In₂C₃N₆ (R3̄c) by r²SCAN => highest zone-centre vibration of the computed cell 2260 cm⁻¹
orthorhombic BaH₂(100)/hexagonal MoSe₂(0001) by r2SCAN+rVV10 => work of separation 0.379 J/m², shortest distance across 2.74 Å, interface dipole -0.281 eV
FrAu3S2 (C2/m) by r²SCAN => highest zone-centre vibration of the computed cell 332.1 cm⁻¹
Sr₂Pt₇AlAs₃ (I4̄m2) by r²SCAN => plasma frequency 2.36 eV, rms Fermi velocity 3.54 ×10⁵ m/s, resistivity times mean free path 33.0 ×10⁻¹⁶ Ω m², lowest plasma frequency 1.22 eV, highest plasma frequency 2.77 eV, resistivity times mean free path along best axis 24.1 ×10⁻¹⁶ Ω m²
Tl2Sn2S5 (C2/c) by r2SCAN+rVV10 => field gradient Vzz (Tl) -9.60 ×10²¹ V/m², field gradient's asymmetry (Tl) 0.75, field gradient Vzz (Sn) -4.92 ×10²¹ V/m², field gradient's asymmetry (Sn) 0.37
MgNiPt₂O₆ (Cmmm) by r2SCAN+U => bulk over shear modulus 2.71, longitudinal sound speed 6.04 km/s, transverse sound speed 3.00 km/s, mean sound speed 3.37 km/s, Debye temperature 457 K, minimum lattice thermal conductivity 1.4 W/(m K)
K₃Lu(PO₄)₂ (P2₁/m) by r²SCAN => rms displacement along one axis at 298 K (K) 0.125 Å, rms displacement along one axis at 298 K (Lu) 0.076 Å, rms displacement along one axis at 298 K (P) 0.076 Å, rms displacement along one axis at 298 K (O) 0.114 Å
AgZr₂S₄ (Fd3̄m) by r²SCAN => shear modulus 20.3 GPa, Young's modulus 56.2 GPa, Poisson ratio 0.39, density 4.51 g/cm³, hydrostatic bulk modulus 81.7 GPa, universal anisotropy index 0.28
CsCr2OsO6 (P312) by r²SCAN => self-consistent anisotropy field in r2SCAN 172.9 T, self-consistent magnetic hardness κ in r2SCAN 20.20, self-consistent bound on the energy product in r2SCAN 9 kJ/m³, magnetisation μ0M in r2SCAN 0.21 T
(112̄0) HgGaSbTe surface (R3m) by HSE06, as a correction to r2SCAN+rVV10 => surface ionisation energy by HSE06 4.82 eV, surface electron affinity by HSE06 at the most stable face 4.39 eV
Cu2SnS3 (Cc) by r2SCAN + SOC (remark: The undoped crystal's own electrons and holes change the coefficient by 10 μV/K or more up to 10¹⁹ per cm³ at 300 K, up to 10²⁰ at 600 K and up to 10²⁰ at 900 K, and the second set's often at heavier doping and lower temperature too. Those values, of which some even have their sign reversed, hang on the gap, and on giving electrons and holes the same relaxation time. r2SCAN usually makes a gap too narrow. HSE06 gives these bands a gap of 0.57 eV) => undoped conductivity over relaxation time (300 K) 0.88 ×10¹⁸ per Ω m s, undoped conductivity over relaxation time (600 K) 2.3 ×10¹⁸ per Ω m s, undoped conductivity over relaxation time (900 K) 4.5 ×10¹⁸ per Ω m s
AgZn₈Ga₂ (C2/m) by r²SCAN => reflectance (450 nm) 82 %, reflectance (550 nm) 81 %, reflectance (633 nm) 79 %, reflectance (650 nm) 78 %